First-principles data

* cubic VFeCoGa (F-43m, cubic), ε = +1.6% along [001], all other strain components zero: WC average DOS within approximately ±0.2 eV of the Fermi level 0.799 states/eV per atom, Fermi velocity averaged over the Fermi surface 1.469 10⁵ m/s, spin polarization around the Fermi energy 83.24 %, maximum spin magnetic moment on a single atom 0.560 μ_B
* TiAgZnCd (P4mm), on the lattice of TiAgZnIn: DFT-PBEsol average DOS within approximately ±0.2 eV of the Fermi level 0.753 states/eV per atom, Fermi velocity averaged over the Fermi surface 3.943 10⁵ m/s, isotropically averaged Drude plasma energy 4.758 eV, intraband plasma frequency ωp (E ∥ ab) 4.926 eV, c-axis Drude plasma frequency 4.404 eV, direction-averaged ρλ 10.45 10⁻¹⁶ Ω m²
* TaNb2W3 (P4/mmm), (101) surface, 12.2 Å film: DFT-HSE06 average DOS within approximately ±0.2 eV of the Fermi level 0.721 states/eV per atom
* Ti2W2Ru (I4/mmm): rev-vdW-DF2 average DOS within approximately ±0.2 eV of the Fermi level 0.577 states/eV per atom
* PdNi5B2 (Immm): DFT (LDA) average DOS within approximately ±0.2 eV of the Fermi level 0.553 states/eV per atom
* ScPdAuZn (F-43m), (110) surface, 13.5 Å film: r2SCAN+D3(BJ) average DOS within approximately ±0.2 eV of the Fermi level 0.500 states/eV per atom
* rhombohedral Ge3C (R-3m, rhombohedral), +2.4% biaxial (0001) strain at constant perpendicular cell length: TM average DOS within approximately ±0.2 eV of the Fermi level 0.071 states/eV per atom
* Sc3TiIr4 (P4/mmm): DFT-HSE06 average DOS within approximately ±0.2 eV of the Fermi level 0.286 states/eV per atom